Calculations on ordered OsSi0.75Ge0.25 (R3) with hybrid DFT (HSE06) yield a softest optical mode frequency at q = 0 (negative if unstable) of 132.8 1/cm.
With DFT-PBEsol, we obtain for Al3Bi2P (P3m1) a softest optical mode frequency at q = 0 (negative if unstable) of 23.35 1/cm.